Zn2C (P63/mmc) / HISS / theoretical band-gap energy 0.00 eV
MgH₄S₂Cl₂ (C2/m) / r2SCAN+rVV10 / theoretical band-gap energy 4.18 eV